Computed values

Ba2TaTiO6 [Fm-3m] by GGA-PBEsol => conventional cell volume (Z = 4) 527.1 Å³
GeFCl [P4/nmm] by LDA => conventional cell volume (6 atoms) 93.03 Å³
Co2InNi [Cmmm] by GGA-PBEsol => conventional cell volume 101.2 Å³, number of atoms in the cell 8
Zr4O [Pm-3m] by GGA-PBEsol => conventional cell volume 90.89 Å³, number of atoms in the cell 5
AuAg5 [P-62m] by PET-OMat-S (machine-learned potential) => conventional cell volume (Z = 1) 107.2 Å³
Cu12Sb4S13 [I-43m] by r²SCAN => conventional cell volume (Z = 2) 1097 Å³
Cu2HgGeTeS3 [Cm] by r2SCAN+rVV10 => conventional cell volume 345.4 Å³, number of atoms in the cell 16, volume per atom 21.59 Å³
K4MgI6 [Im-3m] by r2SCAN+rVV10 => conventional cell volume (22 atoms) 969.1 Å³, volume per atom 44.05 Å³